Calculated properties

formula	symmetry	method	worst-axis ρ0λ [×10⁻¹⁶ Ω m²]
Pd3AuBi2Sb6	R-3	r²SCAN	27.3